First-principles data

crystal	symmetry	functional	result
MgRh2Al	Fm-3m	HSE06 hybrid DFT	unit cell volume 219.0 Å³; number of formula units Z 4
ordered Ba0.5Sr0.5Bi3	P4/mmm	DFT (PBEsol)	unit cell volume 255.1 Å³; number of atoms in the cell 8
Zr4TaC3N2	R-3m	SG4	unit cell volume (hexagonal axes) 358.8 Å³; number of formula units Z 3; volume per atom 11.96 Å³
LaNiCu2	R3m	PET-OMat-S (machine-learned potential)	unit cell volume (hexagonal axes) 217.9 Å³; number of formula units Z 3; volume per atom 18.16 Å³
AgIn2NiBiSb	C2	DFT-LDA	unit cell volume (Z = 2) 250.9 Å³
ScAl2GaN4	Cmmm	r2SCAN meta-GGA	unit cell volume 150.7 Å³; number of atoms in the cell 16
Zr5Sn3P	P6_3/mcm	r2SCAN meta-GGA	unit cell volume (Z = 2) 381.2 Å³
V2Ag3Au5	Amm2	BEEF-vdW	unit cell volume (Z = 2) 357.9 Å³
Ti4Ir3	R-3	DFT (PBEsol)	unit cell volume (hexagonal axes, 42 atoms) 613.4 Å³
Cu2ReCo3Si3	Amm2	r2SCAN meta-GGA	unit cell volume (Z = 2) 205.3 Å³; volume per atom 11.41 Å³
dirubidium oxide	Pnma	r2SCAN meta-GGA	unit cell volume (Z = 4) 286.6 Å³; volume per atom 23.88 Å³
Sr3PaPu2N6	C2/m	r2SCAN meta-GGA	unit cell volume 403.7 Å³; number of atoms in the cell 24
TaTi2IrO8	Pmmm	PET-OMat-S (machine-learned potential)	unit cell volume (Z = 1) 134.0 Å³
MoSi	Cmcm	AM05	unit cell volume 110.5 Å³; number of formula units Z 4
AlBP2	Cm	PET-OMAD-S (machine-learned potential)	unit cell volume 250.5 Å³; number of formula units Z 4
InTi2O5	C2/m	r2SCAN meta-GGA	unit cell volume 401.9 Å³; number of formula units Z 4
Cd2InGaGe2N6	Pna2_1	r2SCAN meta-GGA	unit cell volume 632.6 Å³; number of formula units Z 4
Rb2ZnCdAs2	P-4m2	r2SCAN meta-GGA	unit cell volume 168.1 Å³; number of formula units Z 1
vanadium diantimonide	I4/mcm	DFT-LDA	unit cell volume (12 atoms) 230.1 Å³
Sc2CrAlC	P4/mmm	r2SCAN meta-GGA	unit cell volume (5 atoms) 80.65 Å³
PbZn3TeS3	Pm	HSE06 hybrid DFT	unit cell volume (Z = 1) 197.5 Å³
Li8Cu	I4/mmm	PET-OMat-S (machine-learned potential)	unit cell volume (18 atoms) 314.8 Å³; volume per atom 17.49 Å³
Sc6Ti21C26	Fm-3m	r2SCAN meta-GGA	unit cell volume (Z = 4) 2292 Å³
Lu2Sc2Os	I4/mmm	DFT (PBEsol)	unit cell volume 226.7 Å³; number of atoms in the cell 10; volume per atom 22.67 Å³
La5NO2SeS3	Cm	DFT (PBEsol)	unit cell volume (Z = 4) 1045 Å³
TiWRhCu	P4mm	r2SCAN+SOC	unit cell volume 57.38 Å³; number of formula units Z 1
SrCu3Ag2	Imm2	DFT (PBEsol)	unit cell volume (Z = 2) 210.1 Å³
La2TiZnSb2O2	P-4m2	GAM	unit cell volume (Z = 1) 178.7 Å³; volume per atom 22.34 Å³
Pb2Pa2O7	P1	r2SCAN meta-GGA	unit cell volume (Z = 2) 383.7 Å³
TaW4Cr4	I4/mmm	r2SCAN meta-GGA	unit cell volume (Z = 2) 255.8 Å³
K3IrO4	P2/c	r2SCAN meta-GGA	unit cell volume 247.8 Å³; number of atoms in the cell 16
vacancy-ordered double perovskite Rb2SnBr6	Fm-3m	PET-MAD-S 1.6 (machine-learned potential)	unit cell volume (Z = 4) 1233 Å³